DFT results

crystal & space group & system & method & remark & result \\
\hline
Cs$_2$SnAs$_2$ & Ibam & p-type carriers & r2SCAN with spin–orbit coupling & The undoped crystal's own electrons and holes change the coefficient by 10 μV/K or more up to 10¹⁸ per cm³ at 900 K, and the second set's often at heavier doping and lower temperature too. Those values hang on the gap, and on giving electrons and holes the same relaxation time. r2SCAN usually makes a gap too narrow. HSE06 gives these bands a gap of 1.68 eV & highest power factor over relaxation time (300 K) 4.0 ×10¹⁰ W/(m K² s); highest power factor over relaxation time (600 K) 10 ×10¹⁰ W/(m K² s); highest power factor over relaxation time (900 K) 15 ×10¹⁰ W/(m K² s) \\
CaNbO$_4$ & P$\bar{1}$ & p-type carriers & r2SCAN with spin–orbit coupling & The holes are so heavy that they may hop rather than move in bands, which the calculation assumes & highest power factor over relaxation time (300 K) 14 ×10¹⁰ W/(m K² s); highest power factor over relaxation time (600 K) 11 ×10¹⁰ W/(m K² s); highest power factor over relaxation time (900 K) 7.9 ×10¹⁰ W/(m K² s) \\
BaAu$_2$SnSe$_3$S & P1 & conduction electrons & HSE06 with spin–orbit coupling & - & highest power factor over relaxation time (with a coefficient of at least 100 microvolt per K, 300 K) 4.3 ×10¹⁰ W/(m K² s) \\
Ba$_2$Bi$_2$O$_7$ & Imma & conduction electrons & HSE06 with spin–orbit coupling & - & highest power factor over relaxation time (300 K) 2.4 ×10¹⁰ W/(m K² s); highest power factor over relaxation time (600 K) 6.5 ×10¹⁰ W/(m K² s); highest power factor over relaxation time (900 K) 12 ×10¹⁰ W/(m K² s) \\
La$_2$HfO$_5$ & C2/c & p-type carriers & r2SCAN with spin–orbit coupling & - & highest power factor over relaxation time (300 K) 17 ×10¹⁰ W/(m K² s); highest power factor over relaxation time (600 K) 23 ×10¹⁰ W/(m K² s); highest power factor over relaxation time (900 K) 25 ×10¹⁰ W/(m K² s) \\
Ba$_2$ZrSe$_2$S$_2$ & I4/mmm & p-type carriers & HSE06 with spin–orbit coupling & - & highest power factor over relaxation time (300 K) 16 ×10¹⁰ W/(m K² s); highest power factor over relaxation time (600 K) 36 ×10¹⁰ W/(m K² s); highest power factor over relaxation time (900 K) 45 ×10¹⁰ W/(m K² s) \\
ordered Mg$_{0.5}$Cd$_{0.5}$Se & R3m & conduction electrons & r2SCAN with spin–orbit coupling & - & highest power factor over relaxation time (300 K) 1.6 ×10¹⁰ W/(m K² s); highest power factor over relaxation time (600 K) 4.4 ×10¹⁰ W/(m K² s); highest power factor over relaxation time (900 K) 7.9 ×10¹⁰ W/(m K² s) \\
double perovskite Ba$_2$HoSbO$_6$ & - & conduction electrons & r2SCAN with spin–orbit coupling & - & highest power factor over relaxation time (with a coefficient of at least 100 microvolt per K, 300 K) 2.6 ×10¹⁰ W/(m K² s); highest power factor over relaxation time (with a coefficient of at least 100 microvolt per K, 600 K) 18 ×10¹⁰ W/(m K² s) \\
BaTi2O5 & C2 & electrons & HSE06 with spin–orbit coupling & - & highest power factor over relaxation time (300 K) 4.9 ×10¹⁰ W/(m K² s); highest power factor over relaxation time (600 K) 12 ×10¹⁰ W/(m K² s); highest power factor over relaxation time (900 K) 19 ×10¹⁰ W/(m K² s) \\
AgCu2VSe4 & P-42m & holes & r2SCAN with spin–orbit coupling & The undoped crystal's own electrons and holes change the coefficient by 10 μV/K or more up to 10¹⁹ per cm³ at 900 K, and the second set's often at heavier doping and lower temperature too. Those values hang on the gap, and on giving electrons and holes the same relaxation time. r2SCAN usually makes a gap too narrow. HSE06 gives these bands a gap of 1.59 eV & highest power factor over relaxation time (300 K) 11 ×10¹⁰ W/(m K² s); highest power factor over relaxation time (600 K) 32 ×10¹⁰ W/(m K² s); highest power factor over relaxation time (900 K) 50 ×10¹⁰ W/(m K² s) \\
GeP7 & P21/c & electrons & HSE06 with spin–orbit coupling & - & highest power factor over relaxation time (300 K) 12 ×10¹⁰ W/(m K² s); highest power factor over relaxation time (600 K) 27 ×10¹⁰ W/(m K² s); highest power factor over relaxation time (900 K) 40 ×10¹⁰ W/(m K² s) \\
Ta$_2$Co$_2$AlSb & I$\bar{4}$2d & conduction electrons & HSE06 with spin–orbit coupling & - & highest power factor over relaxation time (300 K) 12 ×10¹⁰ W/(m K² s); highest power factor over relaxation time (600 K) 31 ×10¹⁰ W/(m K² s); highest power factor over relaxation time (900 K) 57 ×10¹⁰ W/(m K² s) \\
CuPt-ordered GaAs$_{0.5}$P$_{0.5}$ & R3m & conduction electrons & r2SCAN with spin–orbit coupling & - & highest power factor over relaxation time (with a coefficient of at least 100 microvolt per K, 300 K) 14 ×10¹⁰ W/(m K² s); highest power factor over relaxation time (with a coefficient of at least 100 microvolt per K, 600 K) 70 ×10¹⁰ W/(m K² s) \\
CsSb2S4 & P-1 & electrons & HSE06 with spin–orbit coupling & - & highest power factor over relaxation time (300 K) 5.9 ×10¹⁰ W/(m K² s); highest power factor over relaxation time (600 K) 14 ×10¹⁰ W/(m K² s); highest power factor over relaxation time (900 K) 21 ×10¹⁰ W/(m K² s) \\
Ca$_2$WO$_5$ & C2 & p-type carriers & r2SCAN with spin–orbit coupling & - & highest power factor over relaxation time (300 K) 15 ×10¹⁰ W/(m K² s); highest power factor over relaxation time (600 K) 30 ×10¹⁰ W/(m K² s); highest power factor over relaxation time (900 K) 35 ×10¹⁰ W/(m K² s) \\
Cu$_4$TiSe$_4$ & I$\bar{4}$2m & conduction electrons & HSE06 with spin–orbit coupling & - & highest power factor over relaxation time (300 K) 12 ×10¹⁰ W/(m K² s); highest power factor over relaxation time (600 K) 27 ×10¹⁰ W/(m K² s); highest power factor over relaxation time (900 K) 41 ×10¹⁰ W/(m K² s) \\
BaSi$_4$O$_9$ & P$\bar{6}$c2 & p-type carriers & HSE06 with spin–orbit coupling & - & highest power factor over relaxation time (300 K) 13 ×10¹⁰ W/(m K² s); highest power factor over relaxation time (600 K) 29 ×10¹⁰ W/(m K² s); highest power factor over relaxation time (900 K) 38 ×10¹⁰ W/(m K² s) \\
ZnGaPS & R3m & holes & r2SCAN with spin–orbit coupling & - & highest power factor over relaxation time (with a coefficient of at least 100 microvolt per K, 600 K) 31 ×10¹⁰ W/(m K² s) \\
Ba$_3$In$_2$WO$_9$ & P$\bar{3}$m1 & conduction electrons & r2SCAN with spin–orbit coupling & - & highest power factor over relaxation time (300 K) 21 ×10¹⁰ W/(m K² s); highest power factor over relaxation time (600 K) 20 ×10¹⁰ W/(m K² s); highest power factor over relaxation time (900 K) 17 ×10¹⁰ W/(m K² s) \\
cotunnite-type CaH$_2$ & - & p-type carriers & HSE06 with spin–orbit coupling & - & highest power factor over relaxation time (300 K) 14 ×10¹⁰ W/(m K² s); highest power factor over relaxation time (600 K) 33 ×10¹⁰ W/(m K² s); highest power factor over relaxation time (900 K) 49 ×10¹⁰ W/(m K² s) \\
ordered ZnSe$_{0.875}$S$_{0.125}$ & F$\bar{4}$3m & conduction electrons & HSE06 with spin–orbit coupling & - & highest power factor over relaxation time (300 K) 1.5 ×10¹⁰ W/(m K² s); highest power factor over relaxation time (600 K) 4.2 ×10¹⁰ W/(m K² s); highest power factor over relaxation time (900 K) 7.5 ×10¹⁰ W/(m K² s) \\
ZrW$_2$O$_8$ & P$\bar{3}$m1 & conduction electrons & r2SCAN with spin–orbit coupling & - & highest power factor over relaxation time (with a coefficient of at least 100 microvolt per K, 300 K) 8.4 ×10¹⁰ W/(m K² s) \\
CdSe & Fm$\bar{3}$m & conduction electrons & HSE06 with spin–orbit coupling & - & highest power factor over relaxation time (300 K) 5.8 ×10¹⁰ W/(m K² s); highest power factor over relaxation time (600 K) 16 ×10¹⁰ W/(m K² s); highest power factor over relaxation time (900 K) 27 ×10¹⁰ W/(m K² s) \\
ordered In$_{0.5}$Ga$_{0.5}$S & I4/mcm & p-type carriers & r2SCAN with spin–orbit coupling & The undoped crystal's own electrons and holes change the coefficient by 10 μV/K or more up to 10²⁰ per cm³ at 300 K, up to 10²⁰ at 600 K and up to 10²⁰ at 900 K, and the second set's often at heavier doping and lower temperature too. Those values, of which some even have their sign reversed, hang on the overlap, and on giving electrons and holes the same relaxation time. r2SCAN can close a real gap. HSE06 gives these bands no gap & highest power factor over relaxation time (300 K) 14 ×10¹⁰ W/(m K² s); highest power factor over relaxation time (600 K) 44 ×10¹⁰ W/(m K² s); highest power factor over relaxation time (900 K) 67 ×10¹⁰ W/(m K² s) \\
ordered CdSnSb$_{0.5}$As$_{1.5}$ & C2 & p-type carriers & r2SCAN with spin–orbit coupling & The undoped crystal's own electrons and holes change the coefficient by 10 μV/K or more up to 10¹⁹ per cm³ at 300 K, up to 10¹⁹ at 600 K and up to 10²⁰ at 900 K, and the second set's often at heavier doping and lower temperature too. Those values, of which some even have their sign reversed, hang on the gap, and on giving electrons and holes the same relaxation time. r2SCAN usually makes a gap too narrow. HSE06 gives these bands a gap of 0.11 eV & highest power factor over relaxation time (with a coefficient of at least 100 microvolt per K, 300 K) 4.9 ×10¹⁰ W/(m K² s); highest power factor over relaxation time (with a coefficient of at least 100 microvolt per K, 600 K) 21 ×10¹⁰ W/(m K² s) \\
Ag$_3$SbSe$_2$S$_2$ & C2 & conduction electrons & HSE06 with spin–orbit coupling & - & highest power factor over relaxation time (with a coefficient of at least 100 microvolt per K, 600 K) 4.6 ×10¹⁰ W/(m K² s); highest power factor over relaxation time (with a coefficient of at least 100 microvolt per K, 900 K) 8.9 ×10¹⁰ W/(m K² s) \\
TlErSe$_2$ & R$\bar{3}$m & conduction electrons & r2SCAN with spin–orbit coupling & - & highest power factor over relaxation time (300 K) 17 ×10¹⁰ W/(m K² s); highest power factor over relaxation time (600 K) 51 ×10¹⁰ W/(m K² s); highest power factor over relaxation time (900 K) 86 ×10¹⁰ W/(m K² s) \\
Sr2Zn2As3 & C2/m & electrons & HSE06 with spin–orbit coupling & - & highest power factor over relaxation time (300 K) 6.5 ×10¹⁰ W/(m K² s); highest power factor over relaxation time (600 K) 15 ×10¹⁰ W/(m K² s); highest power factor over relaxation time (900 K) 20 ×10¹⁰ W/(m K² s) \\
VSbO$_2$F$_6$ & P$\bar{1}$ & p-type carriers & HSE06 with spin–orbit coupling & The holes are so heavy that they may hop rather than move in bands, which the calculation assumes & highest power factor over relaxation time (300 K) 5.7 ×10¹⁰ W/(m K² s); highest power factor over relaxation time (600 K) 3.8 ×10¹⁰ W/(m K² s); highest power factor over relaxation time (900 K) 3.1 ×10¹⁰ W/(m K² s) \\
InTaO$_4$ & C2/m & p-type carriers & HSE06 with spin–orbit coupling & - & highest power factor over relaxation time (300 K) 12 ×10¹⁰ W/(m K² s); highest power factor over relaxation time (600 K) 23 ×10¹⁰ W/(m K² s); highest power factor over relaxation time (900 K) 31 ×10¹⁰ W/(m K² s) \\
RbCO$_2$N$_5$ & Cc & conduction electrons & r2SCAN with spin–orbit coupling & The electrons are so heavy that they may hop rather than move in bands, which the calculation assumes & highest power factor over relaxation time (300 K) 6.4 ×10¹⁰ W/(m K² s); highest power factor over relaxation time (600 K) 5.3 ×10¹⁰ W/(m K² s); highest power factor over relaxation time (900 K) 4.2 ×10¹⁰ W/(m K² s) \\
LiSr$_2$NH$_2$ & Pnma & conduction electrons & HSE06 with spin–orbit coupling & - & highest power factor over relaxation time (300 K) 10 ×10¹⁰ W/(m K² s); highest power factor over relaxation time (600 K) 31 ×10¹⁰ W/(m K² s); highest power factor over relaxation time (900 K) 44 ×10¹⁰ W/(m K² s) \\